Calculated properties

We ran PET-OMat, quasi-harmonic to first order, at constant pressure (on a structure that the potential relaxed and DFT didn't) on neodymium orthoniobate (NdNbO4) in I4_1/amd, #141 and found that its heat capacity at constant pressure at 300 K by a learned potential is 118.8 J/(mol K).

We ran PET-OMAD, quasi-harmonic to first order, at constant pressure (on a structure that the potential relaxed and DFT didn't) on SrPdPt in Imma and found that its heat capacity at constant pressure at 300 K by a learned potential is 74.4 J/(mol K).

When ordered CuHg0.5Cd0.5In in Pmma, #51 is calculated with a learned potential, quasi-harmonic to first order, at constant pressure, on a structure that the potential relaxed and DFT didn't, the heat capacity at constant pressure at 300 K by a learned potential is 75.6 J/(mol K).

When K3YB2O6 in Pbcn, #60 is calculated with a learned potential, quasi-harmonic to first order, at constant pressure, on a structure that the potential relaxed and DFT didn't, the heat capacity at constant pressure at 300 K by a learned potential is 216 J/(mol K).

When DyPtGa in Pnma, #62 is calculated with a learned potential, quasi-harmonic to first order, at constant pressure, on a structure that the potential relaxed and DFT didn't, the heat capacity at constant pressure at 300 K by a learned potential is 73.8 J/(mol K).

When NiCoMn2O6 in R3, #146 is calculated with PET-OMat, quasi-harmonic to first order, at constant pressure (on a structure that the potential relaxed and DFT didn't), the heat capacity at constant pressure at 300 K by a learned potential is 191 J/(mol K).

We ran PET-OMAD, quasi-harmonic to first order, at constant pressure (on a structure that the potential relaxed and DFT didn't) on NbIrGe in F-43m, #216 and found that its heat capacity at constant pressure at 300 K by a learned potential is 71.1 J/(mol K).

We ran a learned potential, quasi-harmonic to first order, at constant pressure, on a structure that the potential relaxed and DFT didn't on Tm2Cd5Zn2 in C2/m, #12 and found that its heat capacity at constant pressure at 300 K by a learned potential is 227.7 J/(mol K).

When calcium carbodiimide (CaCN2) in Pnnm, #58 is calculated with a learned potential, quasi-harmonic to first order, at constant pressure, on a structure that the potential relaxed and DFT didn't, the heat capacity at constant pressure at 300 K by a learned potential is 67.6 J/(mol K). In the lab, CaCN2 (R-3m) shows a heat capacity of 83.24 J/(mol K) (298.15 K).

We ran PET-OMAD, quasi-harmonic to first order, at constant pressure, on a structure that the potential relaxed and DFT didn't on HfOs2P2 in P-3m1, #164 and found that its heat capacity at constant pressure at 300 K by a learned potential is 113.0 J/(mol K).

We ran PET-OMAD, quasi-harmonic to first order, at constant pressure (on a structure that the potential relaxed and DFT didn't) on zirconium monotelluride (ZrTe) in P-6m2, #187 and found that its heat capacity at constant pressure at 300 K by a learned potential is 48.2 J/(mol K).

We ran a learned potential, quasi-harmonic to first order, at constant pressure, on a structure that the potential relaxed and DFT didn't on LaCo6Ni6B6 in R-3m, #166 and found that its heat capacity at constant pressure at 300 K by a learned potential is 391 J/(mol K).

We ran a learned potential, quasi-harmonic to first order, at constant pressure, on a structure that the potential relaxed and DFT didn't on W5GaSi2 in I4/mcm, #140 and found that its heat capacity at constant pressure at 300 K by a learned potential is 184.8 J/(mol K).

When Cu4VSCl6 in F-43m, #216 is calculated with PET-OMat, quasi-harmonic to first order, at constant pressure, on a structure that the potential relaxed and DFT didn't, the heat capacity at constant pressure at 300 K by a learned potential is 283 J/(mol K).

When LiRh2P in Fm-3m, #225 is calculated with a learned potential, quasi-harmonic to first order, at constant pressure, on a structure that the potential relaxed and DFT didn't, the heat capacity at constant pressure at 300 K by a learned potential is 87.6 J/(mol K).

When Y2Os3Al9 in Cmcm, #63 is calculated with a learned potential, quasi-harmonic to first order, at constant pressure, on a structure that the potential relaxed and DFT didn't, the heat capacity at constant pressure at 300 K by a learned potential is 316 J/(mol K).

We ran PET-OMat, quasi-harmonic to first order, at constant pressure (on a structure that the potential relaxed and DFT didn't) on Ho3MgC in Pm-3m, #221 and found that its heat capacity at constant pressure at 300 K by a learned potential is 118.5 J/(mol K).

When PrW4C4 in I4/m, #87 is calculated with PET-OMat, quasi-harmonic to first order, at constant pressure (on a structure that the potential relaxed and DFT didn't), the heat capacity at constant pressure at 300 K by a learned potential is 178.2 J/(mol K).

We ran PET-OMat, quasi-harmonic to first order, at constant pressure (on a structure that the potential relaxed and DFT didn't) on SrIrSi3 in I4mm, #107 and found that its heat capacity at constant pressure at 300 K by a learned potential is 114.5 J/(mol K).

When cadmium thioindate (CdIn2S4) in I-4, #82 is calculated with PET-OMAD, quasi-harmonic to first order, at constant pressure (on a structure that the potential relaxed and DFT didn't), the heat capacity at constant pressure at 300 K by a learned potential is 161.0 J/(mol K). Measurements on CdIn2S4 (Fd-3m) find a heat capacity of 166.8 J/(mol K) (300 K).

When LiCu3Zn2 in P-3m1 is calculated with PET-OMAD, quasi-harmonic to first order, at constant pressure, on a structure that the potential relaxed and DFT didn't, the heat capacity at constant pressure at 300 K by a learned potential is 143.4 J/(mol K).

We ran a learned potential, quasi-harmonic to first order, at constant pressure, on a structure that the potential relaxed and DFT didn't on CuZn2Ga in Pnma and found that its heat capacity at constant pressure at 300 K by a learned potential is 102.0 J/(mol K).

We ran a learned potential, quasi-harmonic to first order, at constant pressure, on a structure that the potential relaxed and DFT didn't on Zr3Ni3Sb4 in I-43d, #220 and found that its heat capacity at constant pressure at 300 K by a learned potential is 240 J/(mol K).

We ran PET-OMAD, quasi-harmonic to first order, at constant pressure (on a structure that the potential relaxed and DFT didn't) on Zr2BN in Cmcm, #63 and found that its heat capacity at constant pressure at 300 K by a learned potential is 77.6 J/(mol K).